Simulation summary

[r2SCAN+rVV10 shifted to the HSE06 gap] C18H20CuN6O10 (P-1): refractive index at 589 nm (at 34° from c) = 1.55, refractive index at 589 nm (at 57° from b) = 1.71, refractive index at 589 nm (at 33° from b) = 1.87
[r2SCAN shifted to the HSE06 gap] SrLu2F8 (C2/m): refractive index at 589 nm (at 33° from c) = 1.54, refractive index at 589 nm (at 21° from a) = 1.56, refractive index at 589 nm (along b) = 1.56
[r2SCAN+rVV10 shifted to the HSE06 gap] GdHIF (R-3m): refractive index at 589 nm (across c) = 2.13, refractive index at 589 nm (along c) = 2.09
[r2SCAN+rVV10 shifted to the HSE06 gap] RbCdP (P-6m2): refractive index at 589 nm (across c) = 3.12, refractive index at 589 nm (along c) = 2.35
[r2SCAN shifted to the HSE06 gap] libethenite-type zinc hydroxide phosphate: refractive index at 589 nm (along a) = 1.66, refractive index at 589 nm (along b) = 1.67, refractive index at 589 nm (along c) = 1.66 [experiment: Zn2(PO4)(OH) (tarbuttite, P-1): refractive index 1.713 (at 589 nm, greatest principal value); Zn2(PO4)(OH) (phase not stated): refractive index 1.705 (at 589 nm, middle principal value)]
[r2SCAN shifted to the HSE06 gap] RbNaNiAs2 (Cmcm): refractive index at 589 nm (along a) = 3.90, refractive index at 589 nm (along b) = 3.77, refractive index at 589 nm (along c) = 4.85
[r2SCAN+U shifted to the HSE06 gap] TlUGeO5 (C2/c): refractive index at 589 nm (at 11° from a) = 2.04, refractive index at 589 nm (along b) = 2.08, refractive index at 589 nm (at 14° from c) = 2.08
[r2SCAN+rVV10 shifted to the HSE06 gap] PtAu2F8 (P-1): refractive index at 589 nm (at 39° from b) = 0.95, refractive index at 589 nm (at 28° from a) = 2.32, refractive index at 589 nm (at 57° from c) = 2.55
[r2SCAN+rVV10 shifted to the HSE06 gap] C7H10F6O4 (C2/c): refractive index at 589 nm (along b) = 1.47, refractive index at 589 nm (along a) = 1.48, refractive index at 589 nm (perpendicular to the ab plane) = 1.49
[r2SCAN shifted to the HSE06 gap] LaVSe3 (Pnma): refractive index at 589 nm (along a) = 3.29, refractive index at 589 nm (along b) = 3.54, refractive index at 589 nm (along c) = 3.68
[r2SCAN+rVV10 shifted to the HSE06 gap] C12H20Si2 (C2221): refractive index at 589 nm (along a) = 1.65, refractive index at 589 nm (along b) = 1.85, refractive index at 589 nm (along c) = 1.64
[r2SCAN+U shifted to the HSE06 gap] Y3Mn2Sb3O14 (R-3m): refractive index at 589 nm (across c) = 1.98, refractive index at 589 nm (along c) = 1.99
[r2SCAN+rVV10 shifted to the HSE06 gap] strontium thioindate (Cccm): refractive index at 589 nm (along a) = 2.56, refractive index at 589 nm (along b) = 2.36, refractive index at 589 nm (along c) = 2.35
[r2SCAN+rVV10 shifted to the HSE06 gap] C8H8Br4 (P2_1/c): refractive index at 589 nm (along b) = 1.80, refractive index at 589 nm (at 14° from c) = 1.82, refractive index at 589 nm (at 52° from a) = 1.99
[r2SCAN shifted to the HSE06 gap] Rb3Mn2H9 (R-3c): refractive index at 589 nm (across c) = 1.82, refractive index at 589 nm (along c) = 2.44
[r2SCAN+U+rVV10 shifted to the HSE06 gap] Pb2FeO2BrCl (Cm): refractive index at 589 nm (nearly perpendicular to the ab plane) = 2.27, refractive index at 589 nm (along b) = 2.33, refractive index at 589 nm (at 4° from a) = 2.37